Simulation summary

According to r²SCAN+rVV10, Cs3ScU2Se6 (C2/m) has a net moment per formula unit of 6.0 μB.